DFT results

LiCd2InS4 (Cm) / DFT-HSE06 / volume of the conventional unit cell 388.5 Å³ / number of formula units Z 2
tetragonal Fe5Pt4Pd (P4/mmm) / PET-OMat-S (machine-learned potential) / unit-cell volume 130.4 Å³ / number of formula units Z 1 / volume per atom 13.04 Å³